At the r2SCAN + spin-orbit coupling level, electrons in Se2O5 (P21/c) shows a S at carrier concentration 1e+18 cm⁻³ and T = 600 K of -743 uV/K, a S at carrier concentration 1e+19 cm⁻³ and T = 600 K of -544 uV/K, a S at carrier concentration 1e+20 cm⁻³ and T = 600 K of -347 uV/K and a S at carrier concentration 1e+21 cm⁻³ and T = 600 K of -155 uV/K.
At the HSE06 + spin-orbit coupling level, n-type carriers in Mg₃CrN₄ (#31) shows a S at carrier concentration 1e+18 cm⁻³ and T = 600 K of -792 uV/K, a S at carrier concentration 1e+19 cm⁻³ and T = 600 K of -594 uV/K, a S at carrier concentration 1e+20 cm⁻³ and T = 600 K of -396 uV/K and a S at carrier concentration 1e+21 cm⁻³ and T = 600 K of -200 uV/K.
At the HSE06 + spin-orbit coupling level, n-type carriers in thallium bismuth ditelluride (TlBiTe₂) (#166) shows a S at carrier concentration 1e+18 cm⁻³ and T = 600 K of -4 uV/K, a S at carrier concentration 1e+19 cm⁻³ and T = 600 K of -110 uV/K and a S at carrier concentration 1e+20 cm⁻³ and T = 600 K of -129 uV/K.
According to r2SCAN + spin-orbit coupling, n-type carriers in C₂H₂BrN₃Zn (#14) has a S at carrier concentration 1e+18 cm⁻³ and T = 600 K of -753 uV/K, a S at carrier concentration 1e+19 cm⁻³ and T = 600 K of -554 uV/K, a S at carrier concentration 1e+20 cm⁻³ and T = 600 K of -356 uV/K and a S at carrier concentration 1e+21 cm⁻³ and T = 600 K of -157 uV/K.
According to r2SCAN + spin-orbit coupling, electrons in SrYSi4N7 (P63mc) has a S at carrier concentration 1e+18 cm⁻³ and T = 600 K of -505 uV/K, a S at carrier concentration 1e+19 cm⁻³ and T = 600 K of -312 uV/K, a S at carrier concentration 1e+20 cm⁻³ and T = 600 K of -154 uV/K and a S at carrier concentration 1e+21 cm⁻³ and T = 600 K of -66 uV/K.
According to r2SCAN + spin-orbit coupling, n-type carriers in Y(SeO₃)F (#11) has a S at carrier concentration 1e+18 cm⁻³ and T = 600 K of -682 uV/K, a S at carrier concentration 1e+19 cm⁻³ and T = 600 K of -484 uV/K, a S at carrier concentration 1e+20 cm⁻³ and T = 600 K of -289 uV/K and a S at carrier concentration 1e+21 cm⁻³ and T = 600 K of -118 uV/K.
At the HSE06 + spin-orbit coupling level, mobile holes (h⁺) in CuScW₂O₈ (#2) shows a S at carrier concentration 1e+18 cm⁻³ and T = 600 K of 732 uV/K, a S at carrier concentration 1e+19 cm⁻³ and T = 600 K of 533 uV/K, a S at carrier concentration 1e+20 cm⁻³ and T = 600 K of 337 uV/K and a S at carrier concentration 1e+21 cm⁻³ and T = 600 K of 155 uV/K.
At the HSE06 + spin-orbit coupling level, mobile holes (h⁺) in C₈H₈CaO₈ (#2) (remark: The holes are so heavy that they may hop rather than move in bands, which the calculation assumes) shows a S at carrier concentration 1e+18 cm⁻³ and T = 600 K of 750 uV/K, a S at carrier concentration 1e+19 cm⁻³ and T = 600 K of 551 uV/K, a S at carrier concentration 1e+20 cm⁻³ and T = 600 K of 352 uV/K and a S at carrier concentration 1e+21 cm⁻³ and T = 600 K of 145 uV/K.
At the r2SCAN + spin-orbit coupling level, holes in cristobalite-type BPO4 (I-4) shows a S at carrier concentration 1e+18 cm⁻³ and T = 600 K of 895 uV/K, a S at carrier concentration 1e+19 cm⁻³ and T = 600 K of 697 uV/K, a S at carrier concentration 1e+20 cm⁻³ and T = 600 K of 498 uV/K and a S at carrier concentration 1e+21 cm⁻³ and T = 600 K of 300 uV/K.
According to r2SCAN + spin-orbit coupling, electrons in BiRhO3 (Pnma) (remark: The undoped crystal's own electrons and holes change the coefficient by 10 μV/K or more up to 10¹⁹ per cm³ at 600 K and up to 10²⁰ at 900 K, and the second set's often at heavier doping and lower temperature too. Those values hang on the gap, and on giving electrons and holes the same relaxation time. r2SCAN usually makes a gap too narrow. HSE06 gives these bands a gap of 1.65 eV) has a S at carrier concentration 1e+18 cm⁻³ and T = 600 K of -208 uV/K, a S at carrier concentration 1e+19 cm⁻³ and T = 600 K of -500 uV/K, a S at carrier concentration 1e+20 cm⁻³ and T = 600 K of -335 uV/K and a S at carrier concentration 1e+21 cm⁻³ and T = 600 K of -158 uV/K.
At the r2SCAN + spin-orbit coupling level, mobile holes (h⁺) in KMgAsO₄·6H₂O (#31) (remark: The holes are so heavy that they may hop rather than move in bands, which the calculation assumes) shows a S at carrier concentration 1e+18 cm⁻³ and T = 600 K of 878 uV/K, a S at carrier concentration 1e+19 cm⁻³ and T = 600 K of 680 uV/K, a S at carrier concentration 1e+20 cm⁻³ and T = 600 K of 482 uV/K and a S at carrier concentration 1e+21 cm⁻³ and T = 600 K of 283 uV/K.
At the r2SCAN + spin-orbit coupling level, holes in La2SnO5 (Pnma) (remark: The holes are so heavy that they may hop rather than move in bands, which the calculation assumes) shows a S at carrier concentration 1e+18 cm⁻³ and T = 600 K of 810 uV/K, a S at carrier concentration 1e+19 cm⁻³ and T = 600 K of 612 uV/K, a S at carrier concentration 1e+20 cm⁻³ and T = 600 K of 414 uV/K and a S at carrier concentration 1e+21 cm⁻³ and T = 600 K of 216 uV/K.
At the r2SCAN + spin-orbit coupling level, mobile holes (h⁺) in yttrium polyphosphate (YP₃O₉) (#9) (remark: The holes are so heavy that they may hop rather than move in bands, which the calculation assumes) shows a S at carrier concentration 1e+18 cm⁻³ and T = 600 K of 784 uV/K, a S at carrier concentration 1e+19 cm⁻³ and T = 600 K of 586 uV/K, a S at carrier concentration 1e+20 cm⁻³ and T = 600 K of 387 uV/K and a S at carrier concentration 1e+21 cm⁻³ and T = 600 K of 186 uV/K.
At the r2SCAN + spin-orbit coupling level, mobile holes (h⁺) in Pd(SO₄)₂ (#12) (remark: The undoped crystal's own electrons and holes change the coefficient by 10 μV/K or more up to 10¹⁸ per cm³ at 900 K, and the second set's often at heavier doping and lower temperature too. Those values hang on the gap, and on giving electrons and holes the same relaxation time. r2SCAN usually makes a gap too narrow. HSE06 gives these bands a gap of 2.83 eV; The holes are so heavy that they may hop rather than move in bands, which the calculation assumes) shows a S at carrier concentration 1e+18 cm⁻³ and T = 600 K of 828 uV/K, a S at carrier concentration 1e+19 cm⁻³ and T = 600 K of 630 uV/K, a S at carrier concentration 1e+20 cm⁻³ and T = 600 K of 431 uV/K and a S at carrier concentration 1e+21 cm⁻³ and T = 600 K of 228 uV/K.
At the r2SCAN + spin-orbit coupling level, mobile holes (h⁺) in Ga₂P₃O₉F₃ (#176) (remark: The holes are so heavy that they may hop rather than move in bands, which the calculation assumes) shows a S at carrier concentration 1e+18 cm⁻³ and T = 600 K of 873 uV/K, a S at carrier concentration 1e+19 cm⁻³ and T = 600 K of 675 uV/K, a S at carrier concentration 1e+20 cm⁻³ and T = 600 K of 476 uV/K and a S at carrier concentration 1e+21 cm⁻³ and T = 600 K of 279 uV/K.
At the r2SCAN + spin-orbit coupling level, n-type carriers in LiAg₃O₂ (#72) (remark: The undoped crystal's own electrons and holes change the coefficient by 10 μV/K or more up to 10¹⁸ per cm³ at 900 K, and the second set's often at heavier doping and lower temperature too. Those values hang on the gap, and on giving electrons and holes the same relaxation time. r2SCAN usually makes a gap too narrow. HSE06 gives these bands a gap of 1.83 eV) shows a S at carrier concentration 1e+18 cm⁻³ and T = 600 K of -599 uV/K, a S at carrier concentration 1e+19 cm⁻³ and T = 600 K of -401 uV/K, a S at carrier concentration 1e+20 cm⁻³ and T = 600 K of -210 uV/K and a S at carrier concentration 1e+21 cm⁻³ and T = 600 K of -66 uV/K.
According to HSE06 + spin-orbit coupling, mobile holes (h⁺) in Na₄Ti₅O₁₂ (#12) has a S at carrier concentration 1e+18 cm⁻³ and T = 600 K of 781 uV/K, a S at carrier concentration 1e+19 cm⁻³ and T = 600 K of 583 uV/K, a S at carrier concentration 1e+20 cm⁻³ and T = 600 K of 385 uV/K and a S at carrier concentration 1e+21 cm⁻³ and T = 600 K of 192 uV/K.
According to HSE06 + spin-orbit coupling, mobile holes (h⁺) in Ba₂MgBi₂ (#72) has a S at carrier concentration 1e+18 cm⁻³ and T = 600 K of 451 uV/K, a S at carrier concentration 1e+19 cm⁻³ and T = 600 K of 348 uV/K, a S at carrier concentration 1e+20 cm⁻³ and T = 600 K of 175 uV/K and a S at carrier concentration 1e+21 cm⁻³ and T = 600 K of 57 uV/K.
According to HSE06 + spin-orbit coupling, electrons in SrGaAlTe4 (P4/nbm) has a S at carrier concentration 1e+18 cm⁻³ and T = 600 K of -410 uV/K, a S at carrier concentration 1e+19 cm⁻³ and T = 600 K of -219 uV/K and a S at carrier concentration 1e+20 cm⁻³ and T = 600 K of -76 uV/K.
At the r2SCAN + spin-orbit coupling level, holes in Ba4Bi2O (I4/mmm) (remark: The undoped crystal's own electrons and holes change the coefficient by 10 μV/K or more up to 10¹⁸ per cm³ at 600 K and up to 10¹⁹ at 900 K, and the second set's often at heavier doping and lower temperature too. Those values hang on the gap, and on giving electrons and holes the same relaxation time. r2SCAN usually makes a gap too narrow. HSE06 gives these bands a gap of 0.48 eV) shows a S at carrier concentration 1e+18 cm⁻³ and T = 600 K of 328 uV/K, a S at carrier concentration 1e+19 cm⁻³ and T = 600 K of 254 uV/K, a S at carrier concentration 1e+20 cm⁻³ and T = 600 K of 97 uV/K and a S at carrier concentration 1e+21 cm⁻³ and T = 600 K of 43 uV/K.
According to HSE06 + spin-orbit coupling, electrons in SiO2 (Cmc21) has a S at carrier concentration 1e+18 cm⁻³ and T = 600 K of -515 uV/K, a S at carrier concentration 1e+19 cm⁻³ and T = 600 K of -319 uV/K and a S at carrier concentration 1e+20 cm⁻³ and T = 600 K of -138 uV/K.
According to r2SCAN + spin-orbit coupling, mobile holes (h⁺) in 3R-tungsten(IV) sulfide (#160) (remark: The undoped crystal's own electrons and holes change the coefficient by 10 μV/K or more up to 10¹⁸ per cm³ at 900 K, and the second set's often at heavier doping and lower temperature too. Those values hang on the gap, and on giving electrons and holes the same relaxation time. r2SCAN usually makes a gap too narrow. HSE06 gives these bands a gap of 1.45 eV) has a S at carrier concentration 1e+18 cm⁻³ and T = 600 K of 531 uV/K, a S at carrier concentration 1e+19 cm⁻³ and T = 600 K of 334 uV/K, a S at carrier concentration 1e+20 cm⁻³ and T = 600 K of 153 uV/K and a S at carrier concentration 1e+21 cm⁻³ and T = 600 K of 60 uV/K.
At the r2SCAN + spin-orbit coupling level, mobile holes (h⁺) in WMoS₄ (#35) (remark: The undoped crystal's own electrons and holes change the coefficient by 10 μV/K or more up to 10¹⁸ per cm³ at 900 K, and the second set's often at heavier doping and lower temperature too. Those values hang on the gap, and on giving electrons and holes the same relaxation time. r2SCAN usually makes a gap too narrow. HSE06 gives these bands a gap of 1.49 eV) shows a S at carrier concentration 1e+18 cm⁻³ and T = 600 K of 550 uV/K, a S at carrier concentration 1e+19 cm⁻³ and T = 600 K of 353 uV/K, a S at carrier concentration 1e+20 cm⁻³ and T = 600 K of 168 uV/K and a S at carrier concentration 1e+21 cm⁻³ and T = 600 K of 56 uV/K.
According to r2SCAN + spin-orbit coupling, holes in Ba3ScTe5 (P63/mcm) (remark: The undoped crystal's own electrons and holes change the coefficient by 10 μV/K or more up to 10²⁰ per cm³ at 300 K, up to 10²¹ at 600 K and up to 10²¹ at 900 K, and the second set's often at heavier doping and lower temperature too. Those values, of which some even have their sign reversed, hang on the overlap, and on giving electrons and holes the same relaxation time. r2SCAN can close a real gap. HSE06 gives these bands no gap) has a S at carrier concentration 1e+18 cm⁻³ and T = 600 K of 0 uV/K, a S at carrier concentration 1e+19 cm⁻³ and T = 600 K of 0 uV/K, a S at carrier concentration 1e+20 cm⁻³ and T = 600 K of -1 uV/K and a S at carrier concentration 1e+21 cm⁻³ and T = 600 K of -2 uV/K.